First-principles data

According to r2SCAN meta-GGA, rhombohedral Y₂Zn₁₇ in R-3m has a lattice vibrational entropy at 50 K of 74 J/(mol K), a lattice vibrational entropy at 100 K of 251 J/(mol K), a lattice vibrational entropy at 200 K of 522 J/(mol K), a lattice vibrational entropy at 298 K of 699 J/(mol K), a lattice vibrational entropy at 600 K of 1022 J/(mol K) and a lattice vibrational entropy at 1000 K of 1264 J/(mol K).

According to r²SCAN+rVV10, K3CrS4 in Fmm2 has a hull distance of 87 meV atom⁻¹, a cohesive energy per atom of 3.47 eV/atom, a total density of states (TDOS) at EF of 0.59 per eV per atom, an unrenormalized Sommerfeld coefficient γ0 of 11.20 mJ/(mol K²) and a ρ_calc of 2.30 g/cm^3.

According to r2SCAN meta-GGA, orthorhombic USeS in Pnma has a hull distance of 0.0 meV atom⁻¹, a cohesive energy per atom of 5.38 eV/atom, a total density of states (TDOS) at EF of 0.016 per eV per atom, an unrenormalized Sommerfeld coefficient γ0 of 0.12 mJ/(mol K²), a ρ_calc of 8.66 g/cm^3 and a formation energy with SOC of -1.726 eV/atom.

At the r2SCAN meta-GGA level, hexagonal Y₂Co₃Ge in P6₃/mmc shows a hull distance of 129 meV atom⁻¹, a cohesive energy per atom of 4.71 eV/atom, a total density of states (TDOS) at EF of 0.47 per eV per atom, an unrenormalized Sommerfeld coefficient γ0 of 6.72 mJ/(mol K²) and a ρ_calc of 7.19 g/cm^3.